First-principles data

Ba2V2Te2O11 (P21/m), on the r2SCAN structure
functional: CAM-B3LYP
calculated minimum direct band gap: 7.71 eV

monoclinic AgRu(PO4)2 (C2/m)
functional: HSE06
calculated minimum direct band gap: 0.35 eV

tetragonal Ti5Nb3 (P4/mmm), (104) surface
functional: r2SCAN
surface energy γ: 1.97 J m⁻²

monoclinic Ac2MnInO6 (C2/m)
functional: r²SCAN+U
Mn–O nearest-neighbor distance: 1.94 Å
In–O nearest-neighbor distance: 2.11 Å
Ac–O nearest-neighbor distance: 2.46 Å

BeCuSn2As4 (I-42m)
functional: MACE-MPA-0 (machine-learned potential)
elastic constant C44: 35.69 GPa
Hill-averaged Poisson ratio: 0.308
vL (polycrystal): 4.284 km s⁻¹
isotropic aggregate VS: 2.258 km s⁻¹
Debye characteristic temperature from elastic data: 261.7 K

gallium(III) oxide, Zr_i migration, β-phase, +4 charge state
functional: HSE06
remark: In r2SCAN a form with the displaced host atom further from the guest, or the host further rearranged, lies up to 0.2 eV below the lowest compact form; r2SCAN's value in the smaller cell, where this and the later corrections are taken, differs from the larger cell's by 0.21 eV; this method missed its lab check
migration energy along the [0 1 0] direction: 1.47 eV

tetragonal LaYCu2O2Te2 (P4mm)
functional: r2SCAN
formation energy per atom: -2.04 eV/atom

monoclinic Ca4PdIn (C2/c)
functional: r2SCAN
remark: elastically unstable
11 component of the elastic stiffness tensor in Voigt notation: 60.0 GPa
12 component of the elastic stiffness tensor in Voigt notation: 18.6 GPa
13 component of the elastic stiffness tensor in Voigt notation: 17.1 GPa
22 component of the elastic stiffness tensor in Voigt notation: 51.9 GPa
23 component of the elastic stiffness tensor in Voigt notation: 21.1 GPa
33 component of the elastic stiffness tensor in Voigt notation: 47.7 GPa